* orthorhombic antiperovskite OSiSr3, at 600 K: r2SCAN+rVV10 cubic forces at classical thermal displacements percent of harmonic 23, four phonon percent of heat carrying phonons scattering 23, tunnelling percent of conductivity 25
* AlRuO4 (aluminum ruthenium oxide) in P2_1/c, at 300 K: r²SCAN cubic forces at classical thermal displacements percent of harmonic 13, four phonon percent of heat carrying phonons scattering 3, tunnelling percent of conductivity 1
* VW3Se8 (vanadium tungsten selenide) in P-6m2, at 600 K: r2SCAN+rVV10 cubic forces at classical thermal displacements percent of harmonic 18, four phonon percent of heat carrying phonons scattering 5, tunnelling percent of conductivity 0.00
* BaFS in C2/m, at 300 K: r²SCAN cubic forces at classical thermal displacements percent of harmonic 23, four phonon percent of heat carrying phonons scattering 8, tunnelling percent of conductivity 4
* Nd2O4SeSi in Pbcm, at 300 K: r²SCAN cubic forces at classical thermal displacements percent of harmonic 14, four phonon percent of heat carrying phonons scattering 6, tunnelling percent of conductivity 10
* BiAlCrO6 (bismuth aluminum chromium oxide) in P4_2nm, at 600 K: r²SCAN cubic forces at classical thermal displacements percent of harmonic 19, four phonon percent of heat carrying phonons scattering 6, tunnelling percent of conductivity 16
* MgZnS2 in Cm, at 600 K: r²SCAN cubic forces at classical thermal displacements percent of harmonic 30, four phonon percent of heat carrying phonons scattering 16, tunnelling percent of conductivity 3
* GeMg2O4 in Imma, at 300 K: r²SCAN cubic forces at classical thermal displacements percent of harmonic 14, four phonon percent of heat carrying phonons scattering 3, tunnelling percent of conductivity 3
* TeO3 in C2/m, at 300 K: r2SCAN+rVV10 cubic forces at classical thermal displacements percent of harmonic 12, four phonon percent of heat carrying phonons scattering 5, tunnelling percent of conductivity 0.00
* Ba4Te3Se in Pmmm, at 600 K: r2SCAN+rVV10 cubic forces at classical thermal displacements percent of harmonic 29, four phonon percent of heat carrying phonons scattering 23, tunnelling percent of conductivity 10
* MgIn2Te4 (magnesium indium telluride) in R-3m, at 300 K: r2SCAN+rVV10 cubic forces at classical thermal displacements percent of harmonic 21, four phonon percent of heat carrying phonons scattering 16, tunnelling percent of conductivity 2
* BiO6PtSb in P-31c, at 600 K: r²SCAN cubic forces at classical thermal displacements percent of harmonic 19, four phonon percent of heat carrying phonons scattering 13, tunnelling percent of conductivity 12
* Cr2MnO8Te in Cmmm, at 600 K: r2SCAN+U cubic forces at classical thermal displacements percent of harmonic 18, four phonon percent of heat carrying phonons scattering 8, tunnelling percent of conductivity 3
* Ni, at 300 K: r²SCAN cubic forces at classical thermal displacements percent of harmonic 15, four phonon percent of heat carrying phonons scattering 17, tunnelling percent of conductivity 0.00
* CaZnGe2N4 in I-4, at 300 K: r²SCAN cubic forces at classical thermal displacements percent of harmonic 14, four phonon percent of heat carrying phonons scattering 6, tunnelling percent of conductivity 2
* AgPtIrO6 (silver platinum iridium oxide) in P-31c, at 300 K: r²SCAN cubic forces at classical thermal displacements percent of harmonic 16, four phonon percent of heat carrying phonons scattering 7, tunnelling percent of conductivity 3
* K3Tb(PO4)2 in P21/m, at 600 K: r²SCAN cubic forces at classical thermal displacements percent of harmonic 20, four phonon percent of heat carrying phonons scattering 24, tunnelling percent of conductivity 49
* Sc2S3 (scandium sulfide) in C2/c, at 600 K: r²SCAN cubic forces at classical thermal displacements percent of harmonic 24, four phonon percent of heat carrying phonons scattering 10, tunnelling percent of conductivity 14
* Ba2ScSbO6 in Fm-3m, at 300 K: r²SCAN cubic forces at classical thermal displacements percent of harmonic 14, four phonon percent of heat carrying phonons scattering 7, tunnelling percent of conductivity 3
* BaO7P2Zn in P-1, at 600 K: r²SCAN cubic forces at classical thermal displacements percent of harmonic 19, four phonon percent of heat carrying phonons scattering 27, tunnelling percent of conductivity 40
* Cu2MgS4Si in I-42m, at 600 K: r²SCAN cubic forces at classical thermal displacements percent of harmonic 28, four phonon percent of heat carrying phonons scattering 23, tunnelling percent of conductivity 10
* pseudowollastonite-type BaGeO3 in C2/c, at 600 K: r²SCAN cubic forces at classical thermal displacements percent of harmonic 24, four phonon percent of heat carrying phonons scattering 12, tunnelling percent of conductivity 26
* brannerite-type MgV2O6 in C2/m, at 300 K: r²SCAN cubic forces at classical thermal displacements percent of harmonic 14, four phonon percent of heat carrying phonons scattering 9, tunnelling percent of conductivity 10
* pyrochlore O7Sm2Tc2, at 600 K: r²SCAN cubic forces at classical thermal displacements percent of harmonic 20, four phonon percent of heat carrying phonons scattering 18, tunnelling percent of conductivity 27